First-principles data

## orthorhombic Pt2AgIn (Cmmm)
DFT-r2SCAN results
E_above_hull: 65 meV/atom
cohesive energy per atom: 4.48 eV/atom
density of states at the Fermi energy: 0.29 per eV per atom
bare electronic specific heat coefficient γ: 2.72 mJ/(mol K²)
D_calc: 15.19 g/cc
energy of formation including the spin-orbit interaction: -0.289 eV/atom

## ZrCoGe (P-62m), double counting: fixed, bands: pbesol, kelvin: 600
PBEsol+DMFT at 600 K with a fixed double counting results
percentage of magnetic-ion-derived states at the poorer edge of the DMFT gap Eg, reported as 0 if Eg is zero or set by a wide band: 0.00 %
electronic heat capacity coefficient by DMFT: 11.7 mJ/(mol K²)

## glassy Co66Fe22B12
DFT-r2SCAN results
remark: a learned potential made the glass
vibrational entropy at 300 K: 3.31 k_B per atom
zero-point vibrational energy: 43.2 meV/atom

## monoclinic NbPtGe (P21/m)
PBEsol+DMFT results
linear specific heat coefficient γ: 2.970 mJ/(mol K²)